First-principles data

zincblende SnGe was studied in DFT (PBE), where its unit cell volume equals 240.0 Å³ and its number of atoms in the cell equals 8.

TiWPtAl₃ (No. 38) was studied in GAM, where its unit cell volume (Z = 2) equals 180.3 Å³.

Within DFT-LDA, Ca₂MgIn₃Zn₄ (No. 21) is found to have a unit cell volume of 417.1 Å³ and a number of atoms in the cell of 20.

Zn₂BeO₃ (No. 36) was studied in r2SCAN+rVV10, where its unit cell volume equals 235.4 Å³, its number of formula units Z equals 4 and its volume per atom equals 9.810 Å³.

Within HSE06+D3(BJ), WMoSe₄ (No. 8) is found to have a unit cell volume of 226.7 Å³, a number of formula units Z of 2 and a volume per atom of 18.89 Å³.

TaMo₆ (No. 69) was studied in DFT (PBEsol), where its unit cell volume (Z = 4) equals 437.2 Å³.

Sc₂OS (No. 194) was studied in r2SCAN+rVV10, where its unit cell volume equals 112.3 Å³ and its number of formula units Z equals 2.

NaO₂Cl (No. 15) was studied in MACE-MPA-0 (machine-learned potential), where its unit cell volume (Z = 4) equals 254.7 Å³.

Within SevenNet-l3i5 (machine-learned potential), InAlO₃ (No. 167) is found to have a unit cell volume (hexagonal axes, Z = 6) of 307.8 Å³.

Within r2SCAN meta-GGA, Be₄B₆O₁₂Se (No. 217) is found to have a unit cell volume of 374.4 Å³ and a number of formula units Z of 2.

Within SevenNet-0 (machine-learned potential), Ba₂Cu₂S₃O (No. 69) is found to have a unit cell volume (Z = 4) of 721.1 Å³.

Within PET-OMat-S (machine-learned potential), wolframite-type GaTaO₄ is found to have a unit cell volume of 132.1 Å³ and a number of atoms in the cell of 12.

zinc-blende AlP (F-43m) was studied in HSEsol, where its unit cell volume equals 162.2 Å³, its number of formula units Z equals 4 and its volume per atom equals 20.28 Å³.

Within r2SCAN meta-GGA, Mn₄CuGaC₂ (No. 187) is found to have a unit cell volume (8 atoms) of 89.20 Å³.

Within r2SCAN+rVV10, Ca₂As (No. 225) is found to have a unit cell volume of 335.4 Å³ and a number of atoms in the cell of 12.

C₉H₂₃N₃Si (No. 2) was studied in r2SCAN+rVV10, where its unit cell volume equals 586.8 Å³ and its number of formula units Z equals 2.

Within DFT (PBEsol), Sn₂GePb₅ (No. 156) is found to have a unit cell volume of 296.7 Å³ and a number of formula units Z of 1.

ScGe₂SbSeS₄ (No. 8) was studied in r2SCAN meta-GGA, where its unit cell volume equals 432.9 Å³ and its number of formula units Z equals 2.

Within WC, fluorite-type PtAl₂ is found to have a unit cell volume of 208.3 Å³ and a number of atoms in the cell of 12.

MnPdNi₂ (No. 12) was studied in HSE03 (remark: doubtful: it relaxed to a cell whose proportions differ from the given one's by over 8%), where its unit cell volume equals 107.0 Å³ and its number of formula units Z equals 2.

Within HSE06 hybrid DFT, RbSrCl₃ (No. 62) is found to have a unit cell volume (20 atoms) of 681.5 Å³ and a volume per atom of 34.07 Å³.

NiZnS₄ (No. 14) was studied in PET-OMat-S (machine-learned potential), where its unit cell volume (12 atoms) equals 197.9 Å³.

Within RPBE, hexagonal Pd₂Si is found to have a unit cell volume of 132.6 Å³, a number of formula units Z of 3 and a volume per atom of 14.73 Å³.

Al2C3N6 (R-3c) was studied in DFT-LDA, where its unit cell volume (hexagonal axes) equals 683.0 Å³, its number of formula units Z equals 6 and its volume per atom equals 10.35 Å³.

Within PET-OMAD-S (machine-learned potential), Y₂ScZrP₄ (No. 10) is found to have a unit cell volume (8 atoms) of 158.4 Å³.

Within r2SCAN+U+rVV10, TlCuFeBr₅ (No. 15) is found to have a unit cell volume (Z = 4) of 931.2 Å³.

MgZnCd₂O₄ (No. 6) was studied in r2SCAN meta-GGA, where its unit cell volume equals 111.8 Å³ and its number of formula units Z equals 1.

Within BLYP, W₂Ti₂Si₃Ge (No. 25) is found to have a unit cell volume of 126.9 Å³ and a number of formula units Z of 1.

Within r2SCAN+rVV10, Mn₂AlCr₃Se₈ (No. 166) is found to have a unit cell volume (hexagonal axes, 42 atoms) of 899.2 Å³.

HfTiO₄ (No. 13) was studied in PET-MAD-S 1.6 (machine-learned potential), where its unit cell volume equals 152.4 Å³ and its number of atoms in the cell equals 12.

Within r2SCAN+D3(BJ), Li6YLuSb4 (C2/m) is found to have a unit cell volume (Z = 2) of 490.1 Å³.

Within r2SCAN+U, ZrV2O5 (C2/c) is found to have a unit cell volume (Z = 4) of 365.4 Å³.